First-principles data

* Y<sub>5</sub>In<sub>2</sub>Si (space group Pbam, No. 55): DFT (r2SCAN) nearest-neighbour bond length d(Y–Si) 2.93 Å, nearest-neighbour bond length d(Y–In) 3.17 Å
* Y<sub>2</sub>AgIn<sub>3</sub> (space group P3m1, No. 156): DFT (r2SCAN) nearest-neighbour bond length d(Ag–In) 2.81 Å, shortest In–In distance 2.89 Å, nearest-neighbour bond length d(Y–Ag) 3.09 Å, nearest-neighbour bond length d(Y–In) 3.17 Å
* VOI<sub>2</sub> (space group Immm, No. 71): r2SCAN+U+rVV10 nearest-neighbour bond length d(V–O) 1.81 Å, nearest-neighbour bond length d(V–I) 2.78 Å
* Hf<sub>2</sub>NbFe<sub>8</sub>Al (space group R3m, No. 160): DFT (r2SCAN) shortest Fe–Fe distance 2.43 Å, nearest-neighbour bond length d(Hf–Fe) 2.81 Å, nearest-neighbour bond length d(Nb–Fe) 2.82 Å, nearest-neighbour bond length d(Fe–Al) 2.85 Å